Calculated properties

Task: estimate the r²SCAN+rVV10 with HSE06 band edges result for V_Se in B1 BaSe (remark: further charges may be stable).
Answer: E_ZPL (hole capture, initial charge +1) 1.44 eV, lattice reorganization energy λ (h⁺ capture, initial q = +1) 0.55 eV, average phonon energy for hole capture in charge state +1 14 meV, lower limit on the Huang–Rhys factor for hole capture by a center of charge +1 39.5, classical hole capture barrier (q = +1) 0.35 eV and Eem (radiative h⁺ capture, initial charge +1) 0.89 eV

Q: What does r²SCAN+rVV10 with HSE06 band edges give for N_Se in LiMg2InSe4 [Pmn2_1] (2a (0, 0.83, 0.12))?
A: The 0–0 transition energy for electron capture starting from charge state 0 is 2.17 eV, the average phonon energy ⟨ħω⟩ for electron trapping at a defect of charge 0 is 34 meV and the peak emission energy Eem for electron capture at charge 0 (if radiative) is 1.60 eV.

Task: estimate the r²SCAN with HSE06 band edges result for a vanadium atom occupying a W lattice site in Ba2CaWO6 [I4/m] (remark: further charges may be stable).
Answer: 0–0 transition energy for electron capture starting from charge state 0 3.00 eV, lattice reorganization energy λ (e⁻ capture, initial q = 0) 1.42 eV, average phonon energy ⟨ħω⟩ for electron trapping at a defect of charge 0 53 meV, lower-bound estimate of the Huang–Rhys parameter S for electron trapping in charge state 0 26.8, classical electron capture barrier ΔEb (initial charge 0) 0.44 eV and peak emission energy Eem for electron capture at charge 0 (if radiative) 1.58 eV

Task: estimate the r²SCAN with HSE06 band edges result for Si_V in Ca2BiVO6 [Cmc2_1] (remark: further charges may be stable).
Answer: 0–0 transition energy for electron capture starting from charge state 0 3.45 eV, lattice reorganization energy λ (e⁻ capture, initial q = 0) 1.32 eV, average phonon energy ⟨ħω⟩ for electron trapping at a defect of charge 0 61 meV, lower-bound estimate of the Huang–Rhys parameter S for electron trapping in charge state 0 21.8, classical electron capture barrier ΔEb (initial charge 0) 0.86 eV and peak emission energy Eem for electron capture at charge 0 (if radiative) 2.13 eV

Task: estimate the r²SCAN with HSE06 band edges result for Al on Hf's site in Hf3O3N2 [Cmcm] (site 4c at 0 0.19 0.25) (remark: further charges may be stable).
Answer: 0–0 transition energy for electron capture starting from charge state 0 3.91 eV, lattice reorganization energy λ (e⁻ capture, initial q = 0) 0.88 eV, average phonon energy ⟨ħω⟩ for electron trapping at a defect of charge 0 61 meV, lower-bound estimate of the Huang–Rhys parameter S for electron trapping in charge state 0 14.3, classical electron capture barrier ΔEb (initial charge 0) 2.64 eV and peak emission energy Eem for electron capture at charge 0 (if radiative) 3.04 eV

Task: estimate the r²SCAN with HSE06 band edges result for Ce_Li in M-LiTa3O8 (remark: further charges may be stable).
Answer: E_ZPL (hole capture, initial charge +2) 2.99 eV, lattice reorganization energy λ (h⁺ capture, initial q = +2) 0.82 eV, average phonon energy for hole capture in charge state +2 77 meV, lower limit on the Huang–Rhys factor for hole capture by a center of charge +2 10.7, classical hole capture barrier (q = +2) 1.42 eV and Eem (radiative h⁺ capture, initial charge +2) 2.16 eV

Q: What does r²SCAN with HSE06 band edges give for V_Mo in tetragonal Sr2MgMoO6 (remark: further charges may be stable)?
A: The E_ZPL (hole capture, initial charge -2) is 1.96 eV.

Q: What does r²SCAN with HSE06 band edges give for interstitial Si in Ga2SiS [I-42d]?
A: The 0–0 transition energy for electron capture starting from charge state +1 is 1.12 eV, the lattice reorganization energy λ (e⁻ capture, initial q = +1) is 0.13 eV, the average phonon energy ⟨ħω⟩ for electron trapping at a defect of charge +1 is 26 meV, the lower-bound estimate of the Huang–Rhys parameter S for electron trapping in charge state +1 is 5.1, the classical electron capture barrier ΔEb (initial charge +1) is 1.85 eV and the peak emission energy Eem for electron capture at charge +1 (if radiative) is 0.99 eV.